DFT results

In$_{2}$S$_{3}$ (Cc, #9), -4.5% uniaxial strain along [010], other dimensions held by PBEsol+D3 → CBM effective mass 0.21 m₀
InPSZn (R3m, #160) by r²SCAN → dominant Raman mode frequency 181 cm-1, area percentage of the strongest Raman peak 34, Raman scattering efficiency of the most intense mode 610 ×10⁻⁹ per cm per sr, differential Raman cross section per unit volume summed over all lines 1800 ×10⁻⁹ per cm per sr, orientationally averaged clamped-ion permittivity 7.30
Ba$_{2}$S$_{3}$Sr (P-3m1, #164) by r²SCAN+rVV10 → hole eff. mass (ab plane) 0.93 m₀, hole effective mass along the c axis 1.0 m₀
Mo$_{2}$PSi (Imm2, #44) by r²SCAN → reflectivity (450 nm) 53 %, reflectivity (550 nm) 47 %, reflectivity (633 nm) 46 %, reflectivity (650 nm) 47 %
Hf2Sn2O (P4/mmm) by LAK → formation energy -0.65 eV per atom
Ba4ScU3O12 (C2/m) by r²SCAN+U → calculated E$_{g}$ (with SOC) 0.69 eV
zinc-blende GaP, interstitial gallium by DD-RSH-CAM (remark: further charges may be stable) → PL band width W(300 K) for electron capture by the +2 state 0.19 eV
YPt3Cu2 (P6/mmm) by r²SCAN → reflectivity (450 nm) 66 %, reflectivity (550 nm) 60 %, reflectivity (633 nm) 63 %, reflectivity (650 nm) 62 %
Fe2Co3NiGaSi (Pmn21), (010) surface by RPBE → E$_{ads}$(H) from RPBE -0.55 eV, adsorption energy of OH calculated with the RPBE functional -0.08 eV, RPBE adsorption energy difference ΔE_H − ΔE_OH -0.47 eV
Ba2Sn (Fm-3m) by r²SCAN shifted to the HSE06 gap → direct absorption coefficient at 589 nm 46 per μm, theoretical maximum power conversion efficiency of a 0.5 μm thick solar cell from direct absorption 13.9 %
wurtzite-kesterite Cu$_{2}$S$_{4}$SiZn, sulfur vacancy, site 2a at 0.62 0.14 0.99, in the growth that favours it most by r²SCAN with HSE06 band edges → ΔH$_{f}$ (E$_{F}$ = E$_{VBM}$ + E$_{g}$/2) 2.03 eV
Mg$_{4}$Se$_{5}$Zn (R3m, #160) by r²SCAN → atomic volume 25.6 Å³ per atom